Computed values

[HSE12s] tetragonal NaK2AgO2 (space group No. 139): volume of the unit cell (12 atoms) = 255.4 Å³
[DFT-PBE] orthorhombic YBi2 (space group No. 64): unit-cell volume (24 atoms) = 738.2 Å³, volume per atom = 30.76 Å³
[DFT-HSE06] trigonal Cu3Al3SeS5 (space group No. 157): unit-cell volume = 232.2 Å³, number of formula units Z = 1, volume per atom = 19.35 Å³
[PET-OMat-S (machine-learned potential)] tetragonal TiWAl2 (space group No. 123): volume of the conventional unit cell (4 atoms) = 63.34 Å³
[PET-OMAD-S (machine-learned potential)] LaFe4P12 (space group Im-3): cell volume V = 465.9 Å³, number of formula units Z = 2
[BEEF-vdW] CoRu5Sn6 (space group C2/m) (remark: doubtful): volume of the conventional unit cell (24 atoms) = 479.6 Å³, volume per atom = 19.98 Å³
[DFT-r2SCAN] monoclinic Ag3PbZn4In(AsO4)6 (space group No. 5): conventional cell volume (78 atoms) = 992.2 Å³
[DFT-PBE] LiZn2Tl (space group I4/mmm): unit cell volume = 148.5 Å³, number of formula units Z = 2
[PET-OMAD-S (machine-learned potential)] orthorhombic Sn (space group No. 74): unit cell volume = 107.1 Å³, number of atoms in the cell = 4
[DFT-r2SCAN] Sc7Ru2Se2 (space group Imm2): unit-cell volume (22 atoms) = 443.5 Å³
[DFT-r2SCAN] LiPdGe2 (space group Pbam): unit cell volume = 766.6 Å³, number of formula units Z = 12
[r2SCAN+rVV10] tetragonal BaFe2Cu4As2 (space group No. 123): unit cell volume (9 atoms) = 149.8 Å³
[DFT (LDA)] B19′ NiTi: unit cell volume = 51.54 Å³, number of formula units Z = 2
[PET-OMAD-S (machine-learned potential)] tetragonal LaRuGe (space group No. 129): cell volume V = 129.2 Å³, number of atoms in the cell = 6
[DFT-r2SCAN] rhombohedral Ti4IrNi3 (space group No. 166): volume of the conventional unit cell (hexagonal axes, 24 atoms) = 329.8 Å³, volume per atom = 13.74 Å³
[DFT-r2SCAN] tetragonal GaSi3 (space group No. 122): volume of the conventional unit cell (16 atoms) = 336.2 Å³
[DFT-r2SCAN] Ti4CO2 (space group Cmmm): unit-cell volume = 152.7 Å³, number of atoms in the cell = 14, volume per atom = 10.91 Å³
[DFT-r2SCAN] monoclinic ZrGeO4 (space group No. 13): cell volume (Z = 2) = 124.3 Å³, volume per atom = 10.36 Å³
[DFT-r2SCAN] tetragonal LiNi2FeO4 (space group No. 139): volume of the conventional unit cell (16 atoms) = 141.4 Å³
[DFT-r2SCAN] tetragonal PbTiO3 (space group P4mm): cell volume V (5 atoms) = 65.24 Å³
[MACE-MPA-0 (machine-learned potential)] trigonal CaTiSeO6 (space group No. 149): cell volume V (Z = 1) = 112.1 Å³
[MACE-MPA-0 (machine-learned potential)] rhombohedral YScBi2O6 (space group No. 146): unit-cell volume (hexagonal axes, 30 atoms) = 456.5 Å³
[MACE-MPA-0 (machine-learned potential)] trigonal ZrSi3C4 (space group No. 156): volume of the conventional unit cell = 96.13 Å³, number of formula units Z = 1
[SevenNet-0 (machine-learned potential)] triclinic Al5In3O12 (space group No. 1): unit cell volume (20 atoms) = 196.7 Å³